Simulation summary

## orthorhombic Ta5Rh (Cmmm), uniaxial [100] strain of +2%
HSE03 results
computed band gap: 0.00 eV

## trigonal BiPdSbO6 (P312)
r2SCAN with spin–orbit coupling results
remark: The undoped crystal's own electrons and holes change the coefficient by 10 μV/K or more up to 10¹⁹ per cm³ at 900 K, and the second set's often at heavier doping and lower temperature too. Those values hang on the gap, and on giving electrons and holes the same relaxation time. r2SCAN usually makes a gap too narrow. HSE06 gives these bands a gap of 1.62 eV
σa/τ (undoped, 600 K): 0.00079 ×10¹⁸ per Ω m s
σa/τ (undoped, 900 K): 0.029 ×10¹⁸ per Ω m s
c-axis electrical conductivity per relaxation time σ/τ of the undoped material at 600 K: 0.00093 ×10¹⁸ per Ω m s
c-axis electrical conductivity per relaxation time σ/τ of the undoped material at 900 K: 0.033 ×10¹⁸ per Ω m s

## trigonal Cs3FBr2 (P-3m1)
PBEsol results
G_VRH: 5.89 GPa
Hill Young's modulus EH: 15.64 GPa
single-crystal elastic constant C11: 19.64 GPa
single-crystal elastic constant C12: 11.54 GPa
single-crystal elastic constant C13: 12.57 GPa

## orthorhombic Mg2HgS3 (Fdd2)
r²SCAN results
second-order elastic constant C44: 27.9 GPa
second-order elastic constant C55: 28.0 GPa
second-order elastic constant C66: 10.2 GPa

## P3121 BaZnO2(01-12) on I4/mmm Ba2SnO4(001)
r2SCAN+rVV10 with HSE06 band edges results
Ev(BaZnO2) - Ev(Ba2SnO4): 0.396 eV
Ec(BaZnO2) - Ec(Ba2SnO4): -0.0450 eV

## tetragonal Mg4Pd3In (P4/mmm)
r²SCAN results
modulus of elasticity in shear: 30.9 GPa
Young's modulus of elasticity: 82.6 GPa
Poisson's ratio: 0.34
D_calc: 6.44 g/cc
bulk modulus: 84.1 GPa
universal elastic anisotropy index: 4.5

## orthorhombic BaSi6N8O (Imm2), ε_biax = -3.6% in the (001) plane
r²SCAN results
strain energy: 45.17 meV atom⁻¹
mean in-plane normal stress in the tension-positive convention: -17.50 GPa

## cubic BaSrPt4 (F-43m)
r²SCAN results
ε2 at 0.5 eV excluding the intraband (Drude) term: 37
ε2 at 0.75 eV excluding the intraband (Drude) term: 25
ε2 at 1 eV excluding the intraband (Drude) term: 20
ε2 at 1.25 eV excluding the intraband (Drude) term: 20
ε2 at 1.5 eV excluding the intraband (Drude) term: 26
ε2 at 2 eV excluding the intraband (Drude) term: 28